Calculated properties

r²SCAN+U run on RaBaFe4O8 (P-4) finished: magnetic moment per formula unit = 0.00 μB
DFT-r2SCAN run on nickel tungstate (NiWO4) (P2/c) finished: magnetic moment per formula unit = 0.00 μB
DFT-r2SCAN run on MgZn3O4 (Pm-3m) finished: magnetic moment per formula unit = 0.00 μB
DFT-PBEsol run on titanium dichloride (TiCl2) (P-3m1) finished: magnetic moment per formula unit = 0.27 μB
r²SCAN+U run on Nb1 O6 Ra2 V1 (I4/mmm) finished: magnetic moment per formula unit = 0.00 μB
r²SCAN+rVV10 run on Br12 Cs3 Li2 Tl3 (P-4m2) finished: magnetic moment per formula unit = 0.00 μB
DFT-r2SCAN run on Cs2 N2 S1 Zn3 (P-62m) finished: magnetic moment per formula unit = 0.00 μB
r²SCAN+U run on uranyl chloride (UO2Cl2) (C2/m) finished: magnetic moment per formula unit = 0.00 μB
DFT-r2SCAN run on Co2 In1 Ni3 (P-3m1) (remark: the magnetic order is undecided) finished: magnetic moment per formula unit = 5.13 μB
PBE+U run on Eu1 Pt2 Se3 (P4_12_12) (remark: another spin order may be lower) finished: magnetic moment per formula unit = 7.00 μB
DFT-r2SCAN run on CuNi14CoTh16N32 (I4/m) (remark: the magnetic order is undecided) finished: magnetic moment per formula unit = 2.31 μB
DFT-r2SCAN run on Fe1 La1 Sc3 (Pm-3m) finished: magnetic moment per formula unit = 0.00 μB
DFT-r2SCAN run on B1 Li6 N3 (Pmmm) finished: magnetic moment per formula unit = 0.00 μB
DFT-r2SCAN run on Mn5 Sc1 Ta4 (P4/mmm) finished: magnetic moment per formula unit = 5.01 μB
r²SCAN+rVV10 run on Ag1 Br4 Cl2 Cs2 Ge1 (I4/mmm) finished: magnetic moment per formula unit = 0.00 μB
DFT-r2SCAN run on MgAuZn (Pnma) finished: magnetic moment per formula unit = 0.00 μB
r²SCAN+rVV10 run on Pd2 Sb3 Se1 (P-3m1) finished: magnetic moment per formula unit = 0.00 μB
r²SCAN+rVV10 run on Mn1 N1 S2 Zr2 (P-3m1) finished: magnetic moment per formula unit = 4.73 μB
DFT-r2SCAN run on Pt12 Ta1 Tm3 (P4/mmm) (remark: 4f moments left out) finished: magnetic moment per formula unit = 0.00 μB
BEEF-vdW run on L12 FePt3 (Pm-3m) (remark: in its own antiferromagnetic order) finished: magnetic moment per formula unit = 0.00 μB
DFT-r2SCAN run on Hf2FePt (P4/mmm) finished: magnetic moment per formula unit = 1.07 μB
r²SCAN+U run on Ca3 Fe3 O8 (P2/m) finished: magnetic moment per formula unit = 4.64 μB
RPBE run on ferric selenite (Fe2(SeO3)3) (P6_3/m) (remark: in its own antiferromagnetic order) finished: magnetic moment per formula unit = 0.00 μB
r²SCAN+rVV10 run on B22 Br7 F2 H2 N22 Sb5 (P1) finished: magnetic moment per formula unit = 0.00 μB